DFT results

[PBEsol] SrTiO3 (space group P21/m), -1.5% uniaxial strain along [001]: softest optical mode frequency at q = 0 (negative if unstable) = 61.63 cm-1, mean high-frequency relative permittivity = 3.610, long-wavelength refractive index n∞ averaged over polarisation directions = 1.900 [lab value: unstrained SrTiO3 (Pm-3m): refractive index = 2.4028 (at 600 nm); unstrained SrTiO3 (perovskite, Pm-3m): electronic permittivity = 5.2]
[r²SCAN] tetragonal SrMg₂H₆ (space group P4/mmm, tetragonal), at 8 GPa (remark: doubtful: two programs disagree under PBEsol): softest optical mode frequency at q = 0 (negative if unstable) = 160.7 cm-1